First-principles data

Task: estimate the r²SCAN result for half-Heusler TiCoSb (F-43m) (at 2 GPa).
Answer: lowest optical-branch frequency at the BZ center (negative for an imaginary mode) 241.9 cm⁻¹

Q: What does r²SCAN give for Ba2BiInO6 (Fm-3m)?
A: The ρ is 7.60 g/cm3, the ΔE vs. competing phases is -28 meV/atom and the cohesive energy per atom is 4.69 eV atom⁻¹.

Q: What does r²SCAN+rVV10 give for BaSbO2(OH)3 (P-1)?
A: The ρ is 5.19 g/cm3 and the cohesive energy per atom is 4.41 eV atom⁻¹.

Task: estimate the r²SCAN+rVV10 result for K2CuCl3 (Pnma).
Answer: ρ 2.75 g/cm3, ΔE vs. competing phases 0 meV/atom and cohesive energy per atom 3.39 eV atom⁻¹